1. M-fergusonite lutetium orthoniobate: PBE net moment per formula unit 0.00 μB
2. Be2Mo [I4/mmm, no. 139]: r2SCAN net moment per formula unit 0.00 μB
3. TaMnO4 [P2/c, no. 13]: PBEsol (remark: other calculations of this phase find no net moment) net moment per formula unit 4.00 μB
4. Cs3Ni2F10 [Pmmm]: r²SCAN+U (remark: the magnetic order is undecided) net moment per formula unit 1.00 μB
5. MnSiAl2 [I4/mmm]: r2SCAN (remark: another spin order may be lower) net moment per formula unit 2.69 μB
6. Pb3ZnNb2O9 [Cm]: r2SCAN net moment per formula unit 0.00 μB
7. Ni4UAs2 [P42/mnm, no. 136]: r2SCAN net moment per formula unit 0.00 μB
8. HfRuIrIn [F-43m]: r2SCAN net moment per formula unit 0.00 μB
9. Cu2SrO2 [I41/amd, no. 141]: r²SCANh net moment per formula unit 0.00 μB
10. PtCoCu4Ni2 [P4/mmm]: BLYP (remark: another spin order may be lower) net moment per formula unit 2.39 μB
11. CrBa2O4 [I4/mmm, no. 139]: PBEsol+SOC (remark: another spin order may be lower) net moment per formula unit 2.00 μB
12. WTiV2S8 [Pmm2, no. 25]: vdW-DF2 (remark: another spin order may be lower) net moment per formula unit 1.60 μB
13. lanthanum oxide iodide (LaOI) [R-3m, no. 166]: r²SCAN+rVV10 net moment per formula unit 0.00 μB
14. SbTe2 [P-3m1, no. 164]: r²SCAN+rVV10 net moment per formula unit 0.00 μB
15. RbInCuN2 [P-4m2]: PBE+D2 net moment per formula unit 0.00 μB
16. Li4AsCl [I41/amd]: r2SCAN net moment per formula unit 0.00 μB
17. AuPS4 [P-1]: rev-vdW-DF2 net moment per formula unit 0.00 μB
18. LaAsSe4 [P-1, no. 2]: rev-vdW-DF2 net moment per formula unit 0.00 μB
19. Bi2InSr [P4/mmm, no. 123]: r²SCAN+rVV10 net moment per formula unit 0.00 μB
20. Bi3Li2Na [P-3m1, no. 164]: r2SCAN net moment per formula unit 0.00 μB
21. Mg5O4F2 [P-3m1]: r2SCAN net moment per formula unit 0.00 μB
22. Bi2SnZr5 [C2/c, no. 15]: PBE net moment per formula unit 0.00 μB
23. Nb6SnAs [Pm-3]: r²SCAN+rVV10 net moment per formula unit 0.00 μB
24. OsRu3Zr4 [I4/mmm, no. 139]: r2SCAN net moment per formula unit 0.00 μB
25. CrSrCsS4 [P21/m, no. 11]: r²SCAN+rVV10 net moment per formula unit 1.00 μB
26. Ga2Ba6Sb [Immm, no. 71]: r2SCAN net moment per formula unit 0.00 μB
27. lautite (CuAsS) [Pnma, no. 62]: r²SCAN+D4 net moment per formula unit 0.00 μB
28. SrCuZnF6 [C2]: r²SCAN+U net moment per formula unit 1.00 μB
29. CoLaGe3 [I4mm, no. 107]: revPBE net moment per formula unit 0.00 μB
30. PdNi4O5 [I4/m, no. 87]: r²SCAN+U net moment per formula unit 0.00 μB
31. P2O2NH7 [P1, no. 1]: r²SCAN+D4 net moment per formula unit 0.00 μB
32. Sn2Pb2Cu4Li7Na [P-42m, no. 111]: r2SCAN net moment per formula unit 0.00 μB